First-principles data

r²SCAN predicts that CsTaCl6 in F-43m has a magnetic moment of 0.00 μB per formula unit.
rev-vdW-DF2 gives PdO2 in P-3m1 a net magnetic moment of 0.00 μB per formula unit.
r²SCAN+rVV10 gives RbBaBi in P63/mmc a total magnetic moment per formula unit of 0.00 μB.
r²SCAN+U gives VO in P-6m2 a net moment per formula unit of 0.00 μB.
r²SCAN gives FeCu2 in Fmmm (remark: not the ground state) a net moment per formula unit of 0.01 μB.
GGA-PBE predicts that Mo(OH)3 in P-1 has a magnetic moment per formula unit of 0.00 μB.
r²SCAN+rVV10 gives NaLi2NiGe3 in Cmcm a net magnetic moment of 0.00 μB per formula unit.
r²SCAN+rVV10 gives Na3Pr2YO6 in C2/m (remark: 4f moments left out) a magnetic moment per formula unit of 0.00 μB.
r²SCAN predicts that LaAuSb in P63mc has a total spin moment of 0.00 μB/formula unit.
r²SCAN+U+rVV10 gives TlCu2MnCl8 in P-1 a net moment per formula unit of 0.00 μB.
r²SCAN gives HfVZn2 in R3m (remark: the magnetic order is undecided) a net moment of 0.6 μB/formula unit.
HSE06 predicts that NaCa2GeO4F in P1 has a magnetic moment of 0.00 μB per formula unit.
r²SCAN predicts that O'3-NaNiO2 (remark: the magnetic order is undecided) has a magnetic moment of 1.0 μB per formula unit.
r²SCANh gives CoGa2O4 in Fd-3m a total magnetic moment of 0.00 μB per formula unit.
r²SCAN gives KZn2O2F in Cmc21 a net moment per formula unit of 0.00 μB.
r²SCAN+rVV10 predicts that CaBeSi in P-6m2 has a total spin moment per formula unit of 0.00 μB.
r²SCAN gives MoZnAl2 in I4/mmm a total spin moment of 0.00 μB/formula unit.
LDA+U predicts that Sr2MnZnO2S2 in Cm has a total spin moment of 0.00 μB/formula unit.
BLYP+SOC predicts that CoCu2 in P-3m1 has a net moment of 1.44 μB/formula unit.
r²SCAN+rVV10 gives Ti2PTe2 in P-3c1 a magnetic moment of 0.00 μB/formula unit.
GGA-PBE predicts that CoFe in Fd-3m (remark: doubtful) has a net magnetic moment of 3.60 μB/formula unit.
r²SCAN predicts that Sr5Nb4O15 in P-3c1 has a net magnetic moment of 0.00 μB per formula unit.
r²SCAN predicts that Y6ScS8 in Fm-3m has a magnetic moment per formula unit of 0.00 μB.
r²SCAN+rVV10 predicts that Pr4RuHg in F-43m (remark: 4f moments left out) has a magnetic moment per formula unit of 0.00 μB.